At the r²SCAN+rVV10 level, monoclinic I3 P11 (space group Cm) shows a mean atoms-in-molecules (AIM) basin volume for P of 21.7 Å3 and a mean atoms-in-molecules (AIM) basin volume for I of 42.4 Å3.
At the r²SCAN+rVV10 level, orthorhombic Ca2 Cu1 Sb2 (space group Cmc2_1) shows a mean atoms-in-molecules (AIM) basin volume for Ca of 14.9 Å3, a mean atoms-in-molecules (AIM) basin volume for Cu of 17.8 Å3 and a mean atoms-in-molecules (AIM) basin volume for Sb of 42.7 Å3.
According to DFT (r2SCAN), hexagonal Ga3 Sr1 (space group P6_3/mmc) has a mean atoms-in-molecules (AIM) basin volume for Sr of 20.1 Å3 and a mean atoms-in-molecules (AIM) basin volume for Ga of 24.3 Å3.
According to DFT (r2SCAN), BaSrZrO4 (space group I4mm) has a mean atoms-in-molecules (AIM) basin volume for Ba of 23.7 Å3, a mean atoms-in-molecules (AIM) basin volume for Sr of 18.1 Å3, a mean atoms-in-molecules (AIM) basin volume for Zr of 9.7 Å3 and a mean atoms-in-molecules (AIM) basin volume for O of 15.5 Å3.
According to DFT (r2SCAN), orthorhombic Co2 Mg4 Sc5 (space group Pbam) has a mean atoms-in-molecules (AIM) basin volume for Sc of 15.6 Å3, a mean atoms-in-molecules (AIM) basin volume for Mg of 19.9 Å3 and a mean atoms-in-molecules (AIM) basin volume for Co of 33.9 Å3.
At the r²SCAN+rVV10 level, monoclinic Li1 Na3 Pu2 Te6 (space group C2/m) shows a mean atoms-in-molecules (AIM) basin volume for Na of 10.1 Å3, a mean atoms-in-molecules (AIM) basin volume for Li of 4.4 Å3, a mean atoms-in-molecules (AIM) basin volume for Pu of 21.9 Å3 and a mean atoms-in-molecules (AIM) basin volume for Te of 48.7 Å3.
According to r²SCAN+U, triclinic Ca2 Fe1 O6 Te1 (space group P-1) has a mean atoms-in-molecules (AIM) basin volume for Ca of 11.9 Å3, a mean atoms-in-molecules (AIM) basin volume for Fe of 9.3 Å3, a mean atoms-in-molecules (AIM) basin volume for Te of 8.3 Å3 and a mean atoms-in-molecules (AIM) basin volume for O of 13.3 Å3.
According to r²SCAN+rVV10, orthorhombic At1 Cl3 Nb1 (space group Immm) has a mean atoms-in-molecules (AIM) basin volume for Nb of 13.3 Å3, a mean atoms-in-molecules (AIM) basin volume for At of 42.5 Å3 and a mean atoms-in-molecules (AIM) basin volume for Cl of 29.8 Å3.
At the r²SCAN+rVV10 level, Mg2SiTe4 (space group Pnma) shows a mean atoms-in-molecules (AIM) basin volume for Mg of 6.7 Å3, a mean atoms-in-molecules (AIM) basin volume for Si of 16.2 Å3 and a mean atoms-in-molecules (AIM) basin volume for Te of 44.6 Å3.
According to DFT (r2SCAN), tetragonal Ag2 Pd9 Sc1 (space group P4/mmm) has a mean atoms-in-molecules (AIM) basin volume for Sc of 9.7 Å3, a mean atoms-in-molecules (AIM) basin volume for Pd of 16.3 Å3 and a mean atoms-in-molecules (AIM) basin volume for Ag of 15.0 Å3.
At the DFT (r2SCAN) level, CaCu4As2 (space group P42/mnm) shows a mean atoms-in-molecules (AIM) basin volume for Ca of 12.8 Å3, a mean atoms-in-molecules (AIM) basin volume for Cu of 13.0 Å3 and a mean atoms-in-molecules (AIM) basin volume for As of 21.6 Å3.
At the r²SCAN+U+rVV10 level, C12H20CoN2O12 (space group P-1) shows a mean atoms-in-molecules (AIM) basin volume for N of 9.2 Å3, a mean atoms-in-molecules (AIM) basin volume for H of 3.2 Å3, a mean atoms-in-molecules (AIM) basin volume for Co of 9.2 Å3, a mean atoms-in-molecules (AIM) basin volume for C of 9.2 Å3 and a mean atoms-in-molecules (AIM) basin volume for O of 16.6 Å3.
According to DFT (r2SCAN), tetragonal B1 Ca1 Pd2 Pt1 (space group P4mm) has a mean atoms-in-molecules (AIM) basin volume for Ca of 12.0 Å3, a mean atoms-in-molecules (AIM) basin volume for Pd of 18.1 Å3, a mean atoms-in-molecules (AIM) basin volume for Pt of 22.6 Å3 and a mean atoms-in-molecules (AIM) basin volume for B of 7.5 Å3.
According to DFT (r2SCAN), orthorhombic Ag1 Ba1 Ge2 (space group Cmcm) has a mean atoms-in-molecules (AIM) basin volume for Ba of 28.0 Å3, a mean atoms-in-molecules (AIM) basin volume for Ag of 25.0 Å3 and a mean atoms-in-molecules (AIM) basin volume for Ge of 26.5 Å3.
At the DFT (r2SCAN) level, monoclinic Ag2 Mg3 Zn4 (space group C2/m) shows a mean atoms-in-molecules (AIM) basin volume for Mg of 7.0 Å3, a mean atoms-in-molecules (AIM) basin volume for Ag of 25.6 Å3 and a mean atoms-in-molecules (AIM) basin volume for Zn of 20.6 Å3.